{"formula": "LaIn", "sg": "Cmcm", "xc": "r2SCAN", "lowest optical phonon frequency at Γ (imaginary shown as negative) [1/cm]": 58.65}